With r2SCAN+rVV10, we obtain for monoclinic SrAl₄O₇(110) with a rhombohedral Sb₂TeSe₂(0001) overlayer, coincidence cell 2 a separation work of 0.478 J/m², a d_min (film–substrate) of 2.24 angstrom and an interfacial dipole of -0.227 eV.

Calculations on scheelite-type CaZnF₄(001) with a fcc Cu(100) overlayer with r2SCAN+rVV10 (remark: this method failed a lab check: work of separation) yield a separation work of 0.580 J/m².

With r2SCAN+rVV10, we obtain for orthorhombic Bi₂TeO₆(010) with an orthorhombic ZrGeTe₄(010) overlayer a separation work of 0.234 J/m², a d_min (film–substrate) of 2.12 angstrom and an interfacial dipole of -0.363 eV.

With r2SCAN+rVV10, we obtain for orthorhombic Cu₃Sn(100) with a cubic Laves phase YPt₂(111) overlayer a separation work of 2.91 J/m², a d_min (film–substrate) of 2.64 angstrom and a contact potential difference Φ(film) − Φ(substrate) of -1.00 eV.

Calculations on orthorhombic BaCeO₃(001) with a SiC(110) [F4̄3m] overlayer with r2SCAN+rVV10 yield a separation work of 2.18 J/m², a d_min (film–substrate) of 1.67 angstrom and an interfacial dipole of 2.44 eV.

Calculations on cubic Mg₃NF₃(100) with an orthorhombic YF₃(010) overlayer with r2SCAN+rVV10 yield a separation work of 0.540 J/m², a d_min (film–substrate) of 2.03 angstrom and an interfacial dipole of 0.620 eV.

Calculations on trigonal CaMg₂Sb₂(0001) with a trigonal CaI₂(0001) overlayer with r2SCAN+rVV10 yield a separation work of 0.245 J/m², a d_min (film–substrate) of 3.20 angstrom and an interfacial dipole of -0.897 eV.

With r2SCAN+rVV10, we obtain for tetragonal ScVO₄(110) with a trigonal CaSb₂O₆(112̄0) overlayer a separation work of 1.79 J/m², a d_min (film–substrate) of 1.85 angstrom and an interfacial dipole of -0.09 eV.

With r2SCAN+rVV10, we obtain for Fm-3m Pt(100) on Fm-3m ScAs(100) a separation work of 3.36 J/m², a d_min (film–substrate) of 2.67 angstrom and a contact potential difference Φ(film) − Φ(substrate) of 1.50 eV.

With r2SCAN+rVV10, we obtain for orthorhombic CaH₂(011) with an orthorhombic TiGe₂(111) overlayer (remark: this method failed a lab check: work of separation) a separation work of 1.14 J/m².

With r2SCAN+rVV10, we obtain for I4/mmm Ba2ZrO4(001) on Fm-3m MgO(100) a separation work of 0.809 J/m², a d_min (film–substrate) of 2.15 angstrom and an interfacial dipole of -1.68 eV.

Calculations on antiperovskite Ti₃InN(110) with a β-Ta₂N(112̄1̄) overlayer with r2SCAN+rVV10 yield a separation work of 4.43 J/m², a d_min (film–substrate) of 2.07 angstrom and a contact potential difference Φ(film) − Φ(substrate) of 0.79 eV.

With r2SCAN+rVV10, we obtain for orthorhombic W₂C(111) with a cementite-type Cr₃C(001) overlayer a separation work of 5.50 J/m², a d_min (film–substrate) of 1.97 angstrom and a contact potential difference Φ(film) − Φ(substrate) of 0.08 eV.

With r2SCAN+rVV10, we obtain for rhombohedral Al₂O₃(0001) with a hcp Lu(0001) overlayer (remark: this method failed a lab check: work of separation) a separation work of 2.44 J/m².

With r2SCAN+rVV10, we obtain for hexagonal WSe₂(0001) with a cubic MgAl₂O₄(111) overlayer a separation work of 0.742 J/m², a d_min (film–substrate) of 2.41 angstrom and an interfacial dipole of -0.305 eV.

With r2SCAN+rVV10, we obtain for P6/mmm NbB2(10-11) on P-6m2 WC(10-10) a separation work of 3.81 J/m², a d_min (film–substrate) of 1.60 angstrom and a contact potential difference Φ(film) − Φ(substrate) of -1.02 eV.

Calculations on cubic NbN(100) with a β-Mo₂N(001) overlayer with r2SCAN+rVV10 yield a separation work of 4.28 J/m², a d_min (film–substrate) of 2.12 angstrom and a contact potential difference Φ(film) − Φ(substrate) of 0.519 eV.

Calculations on Fm-3m CeO2(111) on P63/mmc WSe2(0001) with r2SCAN+rVV10 yield a separation work of 0.362 J/m², a d_min (film–substrate) of 3.05 angstrom and an interfacial dipole of 0.0489 eV.

With r2SCAN+rVV10, we obtain for hexagonal Pd₂Si(0001) with a fcc Cu(111) overlayer a separation work of 3.00 J/m², a d_min (film–substrate) of 2.50 angstrom and a contact potential difference Φ(film) − Φ(substrate) of 0.547 eV.

Calculations on Co(0001)/niobium monoxide-structured NbO(110) with r2SCAN+rVV10 (remark: this method failed its lab check) yield an ideal work of separation (W_sep) of 3.14 J/m², a min(W_sep, 2γ_metal) of 3.14 J/m² and a contact angle of 77 degrees.

Calculations on tetragonal HfH₂(101) with a L12 ScRh₃(100) overlayer with r2SCAN+rVV10 yield a separation work of 4.34 J/m², a d_min (film–substrate) of 1.78 angstrom and a contact potential difference Φ(film) − Φ(substrate) of 1.13 eV.

Calculations on Re(0001) on HfC(001) (rock salt structure) with r2SCAN+rVV10 yield an ideal work of separation (W_sep) of 3.67 J/m², a min(W_sep, 2γ_metal) of 3.67 J/m², a contact angle of 81.6 degrees and an interlayer distance at the interface of 2.28 angstrom.

With r2SCAN+rVV10, we obtain for Pnma Sb2S3(100) on Cc Cu2SiSe3(010) a separation work of 0.31 J/m², a d_min (film–substrate) of 2.24 angstrom and an interfacial dipole of -0.82 eV.

Calculations on orthorhombic Cu₃Ge(021) with a bcc Na(100) overlayer, coincidence cell 3 with r2SCAN+rVV10 yield a separation work of 1.25 J/m², a d_min (film–substrate) of 2.67 angstrom and a contact potential difference Φ(film) − Φ(substrate) of -2.03 eV.

With r2SCAN+rVV10, we obtain for orthorhombic MoO₃(100) with a tetragonal Ga₂AsP(100) [zincblende (110)] overlayer a separation work of 0.48 J/m², a d_min (film–substrate) of 1.97 angstrom and an interfacial dipole of -1.20 eV.

Calculations on orthorhombic LaScO₃(001) with an orthorhombic BaZnF₄(010) overlayer with r2SCAN+rVV10 yield a separation work of 0.980 J/m², a d_min (film–substrate) of 2.51 angstrom and an interfacial dipole of -0.00975 eV.

Calculations on hexagonal MoTe₂(0001) with a fcc Pd(111) overlayer with r2SCAN+rVV10 (remark: this method failed a lab check: work of separation) yield a separation work of 1.55 J/m².

With r2SCAN+rVV10, we obtain for P63/mmc Ti3AlC2(0001) on I-42d CuAlS2(101) (remark: this method failed a lab check: work of separation) a separation work of 2.61 J/m².

Calculations on I4/mmm NbPd3(112) on P-62m Pd2Si(11-21) with r2SCAN+rVV10 yield a separation work of 3.66 J/m², a d_min (film–substrate) of 2.35 angstrom and a contact potential difference Φ(film) − Φ(substrate) of -0.15 eV.

With r2SCAN+rVV10, we obtain for P63/mmc AlTi4N3(0001) on Pnma CaZrO3(001) (remark: this method failed a lab check: work of separation) a separation work of 2.46 J/m².

Calculations on Fm-3m Ac(110) on I-42d MgSiAs2(101) with r2SCAN+rVV10 (remark: this method failed a lab check: work of separation) yield a separation work of 2.05 J/m².

With r2SCAN+rVV10, we obtain for Tl(0001)/B-type pentoxide-structured Ta₂O₅(111) (remark: this method failed a lab check: a work of adhesion's change between two substrates) an ideal work of separation (W_sep) of 0.49 J/m², a min(W_sep, 2γ_metal) of 0.49 J/m² and a contact angle of 88 degrees.